In₂O₃ glass, La_In center, mean over sites by HSE (remark: this method missed its lab check; a learned potential made the glass; only 1 of 6 sites gave a value) → vertical level above valence band (charge 0 to +1) 0.12 eV, vertical level below conduction band (charge 0 to +1) 2.08 eV
C6 Cs2 Fe1 N6 Ni1 (Fm3̄m), neutral V_N center, 32-atom cell, from the pure elements by MACE-MPA-0 (machine-learned potential) → formation energy 3.3 eV
Ni14 Ta1 Ti1 (P4/mmm) by r²SCAN → quadrupole coupling size (Ta) 92.8 MHz, highest NQR line (Ta) 19.6 MHz
Ag1 Ba4 Se3 (Pmmm) by r²SCAN+rVV10 → site moments (Ag) 0.04 μB
Ag2 Rh2 S6 Ti1 (C2/m) by r²SCAN → volume 19 Å³ per atom
F1 N1 W1 (P2₁/c), no spin by r²SCAN → formation energy -1.3 eV per atom
Ta3N5 (Cmcm), -0.5% biaxial strain in the (100) plane by GGA-PBEsol → calculated smallest direct gap 1.362 eV
SrPt3Ge (P4/nmm) by r²SCAN → states at the Fermi level per eV per atom of its element (Sr 4d) 0.13, states at the Fermi level per eV per atom of its element (Pt 5d) 0.23, states at the Fermi level per eV per atom of its element (Ge 4s) 0.022, states at the Fermi level per eV per atom of its element (Ge 4p) 0.26
silver(111)–zirconium disilicide (111) interface by r²SCAN+rVV10 → work of separation 1.82 J/m², work of adhesion (at most twice the metal's surface energy) 1.82 J/m², contact angle 62 degrees, spacing 1.90 Å
Ba4 Bi1 O1 Sb1 (I4mm) by r²SCAN+rVV10 → rms displacement along one axis at 0 K (Ba) 0.043 Å, rms displacement along one axis at 0 K (Bi) 0.038 Å, rms displacement along one axis at 0 K (Sb) 0.042 Å, rms displacement along one axis at 0 K (O) 0.068 Å
barium aluminate (0001)/nickel titanate (0001) interface by r²SCAN+rVV10 → work of separation 3.25 J/m², shortest distance across 2.05 Å, interface dipole 0.13 eV
Hg1 Mg1 S1 Se1 (P3m1) by r²SCAN+rVV10 → shear modulus 15 GPa, Young's modulus 42 GPa